First-principles data

K2NiBr5 (I4mm) by r2SCAN (remark: doubtful) → mean electron mass 1.68 electron masses
BiYO4 (C2/c, monoclinic) by mBEEF → mean electron mass 0.38 electron masses
YCeBr5 (P2_1/m, monoclinic) by r2SCAN+rVV10 → mean electron mass 11.00 electron masses
La4B6O15 (C2/c, monoclinic) by r2SCAN → mean electron mass 5.30 electron masses
UCs2I4Br2 (P-1, triclinic) by r2SCAN+U → mean electron mass 48.00 electron masses
α-GaAgO2 by r2SCAN → mean electron mass 0.36 electron masses
Ca2NaRbAsSb (P4mm, tetragonal) by r2SCAN → mean electron mass 0.55 electron masses
TlCmTe2 (R-3m, rhombohedral) by r2SCAN+rVV10 → mean electron mass 0.68 electron masses
Cd3MgTe2SSe (Pm, monoclinic) by MS1 → mean electron mass 0.13 electron masses
Ba4P2ClBr (P2/m, monoclinic) by WC (remark: doubtful) → mean electron mass 0.48 electron masses
Mn2Na2Br7 (C2/m, monoclinic) by r2SCAN+U+rVV10 → mean electron mass 1.10 electron masses
Ti2N2BrCl (Pmm2) by r2SCAN+rVV10 → mean electron mass 0.45 electron masses
Pb2RbCsI6 (Pmn2_1, orthorhombic) by AM05 → mean electron mass 0.50 electron masses
TlScAg2S4 (I-4, tetragonal) by OFR2 → mean electron mass 0.33 electron masses
Y2K3SbTe6 (C2/m, monoclinic) by r2SCAN+rVV10 → mean electron mass 1.50 electron masses
InWO4 (P-3m1, trigonal) by PBEsol → mean electron mass 2.08 electron masses
Sn2Pd2TaSc (Pmn2_1, orthorhombic) by r2SCAN → mean electron mass 0.74 electron masses
Sr2ScTaO6 (P21/c) by r2SCAN → mean electron mass 0.83 electron masses
chalcopyrite BeGeN2 by OFR2 → mean electron mass 0.37 electron masses
C5H8NO3PS (P2_1/c, monoclinic) by rVV10 (remark: doubtful) → mean electron mass 7.69 electron masses
AlGaNiO4 (Imma, orthorhombic) by r2SCAN+U → mean electron mass 0.35 electron masses
Cu2CaF8 (I422, tetragonal) by r2SCAN → mean electron mass 4.20 electron masses
Pb2TeBr2 (R-3m, rhombohedral) by r2SCAN+rVV10 → mean electron mass 0.24 electron masses
Pb5Se3Te2 (R-3m) by PBEsol → mean electron mass 0.11 electron masses
Li2SiTe3 (Cmc2_1, orthorhombic) by r2SCAN+rVV10 → mean electron mass 0.57 electron masses
MgBa2Te2Cl2 (I4/mmm, tetragonal) by PBEsol → mean electron mass 0.43 electron masses
MgCdS2 (C2/m) by r2SCAN → mean electron mass 0.36 electron masses
C4H15B11Br6Pb (P-1) by r2SCAN+D3(BJ) → mean electron mass 1.01 electron masses
Au3K2CsAs2 (R-3m, rhombohedral) by r2SCAN+rVV10 → mean electron mass 0.23 electron masses
CuAsS (Pbcn, orthorhombic) by PBEsol (remark: doubtful: the gap is so narrow that the bands may be inverted) → mean electron mass 0.36 electron masses
C14H16CdN2O6S (C2/c, monoclinic) by r2SCAN+rVV10 → mean electron mass 5.40 electron masses
Mo2VFrO8 (P-3m1, trigonal) by r2SCAN+U → mean electron mass 14.00 electron masses